Simulation summary

Formula & Space group & Case & Functional & Remark & Result \\
\hline
Ru3Rh & Pmmn & - & DFT-r2SCAN & - & formation energy 0.01 eV/atom \\
molybdenum ruthenium silicide MoRuSi & No. 187 & - & PBEsol+DMFT & - & largest lasting moment of a d shell in the paramagnet 0.073 μB; largest instantaneous moment of a d shell 1.772 μB; mass enhancement of the quasiparticles 1.128 \\
Ca-La-In compound Ca2LaIn9 & No. 139 & - & DFT-r2SCAN & - & formation energy -0.46 eV/atom \\
Fm-3m Ir(110) on Cm ScAl3N4(010) [wurtzite (11-20)] & - & - & r2SCAN+rVV10 & - & shortest distance across 1.99 Å; interface dipole 1.37 eV \\
nickel chromium oxide NiCr2O6 & No. 2 & - & r2SCAN+U & - & formation energy -1.63 eV/atom \\
Ag2PbNpCl8 & P-1 & - & r2SCAN+rVV10 & - & effective density of valence states at 300 K 4.7e+19 per cm³; distance to the next valence band of its spin 0.24 eV; distance to the valence top of the other spin 0.15 eV \\
barium silver scandium selenide BaAgScSe3 & No. 63 & - & r2SCAN+rVV10 & - & mean phonon frequency (Ag) 98 cm-1; mean phonon frequency (Ba) 82 cm-1; mean phonon frequency (Sc) 161 cm-1; mean phonon frequency (Se) 134 cm-1 \\
Si2CN4(100) on top of ruthenium(0001) & - & - & r2SCAN+rVV10 & an idealized interface; this method failed its lab check & inverse interface capacitance with frozen ions -2.7 m²/F; added equivalent oxide thickness with frozen ions -0.9 Å \\
theta-Al2O3 & - & Vac_Al-Si_Al associate & DFT-HSE06 & the host may rearrange around Si_Al–v_Al(+1); another spin is within 0.1 eV & net spin moment (charge +1) 3 μB \\
La-Cu-Ga compound La3Cu3Ga8 & No. 71 & - & DFT-r2SCAN & - & volume 19.1 Å³/atom \\
C6H20CuN10 & No. 2 & - & r2SCAN+rVV10 & - & nearest neighbours (N–H) 1.02 Å; nearest neighbours (C–H) 1.09 Å; nearest neighbours (N–N) 1.17 Å; nearest neighbours (Cu–N) 2.04 Å \\
bismuth copper aluminum selenide BiCu2AlSe4 & No. 121 & - & r2SCAN+rVV10 & - & elastic constant (C11) 78.8 GPa; elastic constant (C12) 62.9 GPa; elastic constant (C13) 54.2 GPa; elastic constant (C33) 72.9 GPa; elastic constant (C44) 2.3 GPa; elastic constant (C66) 5.5 GPa \\